Computed values

| Compound | Space group | Method | Nearest-neighbour La–Fe distance [Å] | Nearest-neighbour Y–Fe distance [Å] | Nearest-neighbour Ca–Y distance [Å] |
|---|---|---|---|---|---|
| FeY2LaCa | P4/mmm | r²SCAN | 2.72 | 2.74 | 3.86 |